Computed values

MgCu4S3Te2 in R3m, #160
functional: DFT (LDA)
volume: 20.3 Å³/atom

AmP in Fm-3m
functional: DFT (r2SCAN)
states at the Fermi level: 1.26 per eV per atom

Ga2TiO2 in P-3m1
functional: DFT (r2SCAN)
theoretical band gap: 0.00 eV

Cu3Fe2(SeO3)6 in P21/c, #14
functional: r2SCAN+U
Curie Weiss temperature: -67 K

C10H24BrN2NaO5 in C2, #5
functional: r2SCAN+rVV10
mean electron effective mass: 5.70 m_e

SrCu(OH)4·H2O in P2/c, #13
functional: r2SCAN+U
field gradient Vzz (Sr): 6.38 ×10²¹ V/m²
field gradient's asymmetry (Sr): 0.50
quadrupole coupling size (Sr): 47.0 MHz
highest NQR line (Sr): 7.68 MHz
field gradient Vzz (Cu): -6.63 ×10²¹ V/m²
field gradient's asymmetry (Cu): 0.26

K2MgB4N4H20 in I41/a, #88, holes in the valence band
functional: r2SCAN + spin-orbit coupling
remark: The holes are so heavy that they may hop rather than move in bands, which the calculation assumes
Seebeck coefficient at 300 K (doping 1e+18 per cm³): 750 μV/K
Seebeck coefficient at 300 K (doping 1e+19 per cm³): 552 μV/K
Seebeck coefficient at 300 K (doping 1e+20 per cm³): 353 μV/K
Seebeck coefficient at 300 K (doping 1e+21 per cm³): 151 μV/K

Na2Li2MnO4 in C2/m, #12
functional: hybrid DFT (HSE06)
sizes of the largest moments within atomic spheres (Mn): 2.71 μB